Simulation summary

According to EAM (force field), WPt₅ [R32, no. 155] has a lowest Γ-point phonon frequency excluding acoustic modes (imaginary reported as negative) of 49.35 cm^-1.
According to PET-OMat-S (machine-learned potential), V₄MoSi₃C₈ [P3m1, no. 156] has a lowest Γ-point phonon frequency excluding acoustic modes (imaginary reported as negative) of 47.50 cm^-1.
According to r2SCAN, CsRbTe2 [Pmc21] (+1% biaxial strain in the (001) plane) has a lowest Γ-point phonon frequency excluding acoustic modes (imaginary reported as negative) of 25.74 cm^-1.
At the PBEsol level, Lu₂Cl₃I₃ [P-6, no. 174] shows a lowest Γ-point phonon frequency excluding acoustic modes (imaginary reported as negative) of 26.03 cm^-1, an average high-frequency dielectric constant of 4.331 and a direction-averaged n(0) of 2.081.
According to optB88-vdW, Zn₂BN₂Cl [C2/c, no. 15] has a lowest Γ-point phonon frequency excluding acoustic modes (imaginary reported as negative) of 68.91 cm^-1.
According to r2SCAN, Y₂SnTe₄ [C2/m, no. 12] has a lowest Γ-point phonon frequency excluding acoustic modes (imaginary reported as negative) of 45.71 cm^-1.
At the HSE12 level, MnHfSb₂ [P-3m1, no. 164] shows a lowest Γ-point phonon frequency excluding acoustic modes (imaginary reported as negative) of 108.9 cm^-1.
According to HSE06, Co2WSi2 [I4/mmm] has a lowest Γ-point phonon frequency excluding acoustic modes (imaginary reported as negative) of 97.99 cm^-1.
According to r2SCAN, RuB₂ (ruthenium diboride) [Pmmn, no. 59] (shear strain of +2.25% between the [001] and [100] directions) has a lowest Γ-point phonon frequency excluding acoustic modes (imaginary reported as negative) of 141.2 cm^-1.
According to SevenNet-l3i5+D3(BJ) (machine-learned potential), LuAlCO [R-3m, no. 166] has a lowest Γ-point phonon frequency excluding acoustic modes (imaginary reported as negative) of 74.94 cm^-1.
At the PBEsol level, rock-salt strontium monoxide (-1.2% equibiaxial strain in (110)) shows a lowest Γ-point phonon frequency excluding acoustic modes (imaginary reported as negative) of 205.4 cm^-1, an average high-frequency dielectric constant of 3.895 and a direction-averaged n(0) of 1.974. Measurements on unstrained SrO (Fm-3m) find a refractive index of 1.87 (average index). Measurements on unstrained SrO (NaCl type, Fm-3m) find an electronic permittivity of 3.31.
At the r2SCAN level, In₅Al₃P₈ [R3m, no. 160] shows a lowest Γ-point phonon frequency excluding acoustic modes (imaginary reported as negative) of 32.39 cm^-1, a κl,avg (300 K) of 27.98 W/mK, a lattice thermal conductivity perpendicular to the c axis at 300 K of 33.45 W/mK, a lattice thermal conductivity parallel to c (300 K) of 17.06 W/mK and an average lattice thermal conductivity of the isotopically pure crystal at 300 K of 28.09 W/mK.
According to r²SCAN+D3(BJ), KClF6 [R-3] (+2.25% uniaxial strain along [11-20]) has a lowest Γ-point phonon frequency excluding acoustic modes (imaginary reported as negative) of 67.33 cm^-1, an average high-frequency dielectric constant of 2.494 and a direction-averaged n(0) of 1.579.
According to PET-OMat-S (machine-learned potential), La₂Ge₂Te [R-3m, no. 166] has a lowest Γ-point phonon frequency excluding acoustic modes (imaginary reported as negative) of 83.62 cm^-1.
According to PET-MAD-S 1.6 (machine-learned potential), KBaHgBi [F-43m, no. 216] has a lowest Γ-point phonon frequency excluding acoustic modes (imaginary reported as negative) of 33.46 cm^-1.
At the HISS level, HfTi₂InB [P4/mmm, no. 123] shows a lowest Γ-point phonon frequency excluding acoustic modes (imaginary reported as negative) of 116.0 cm^-1.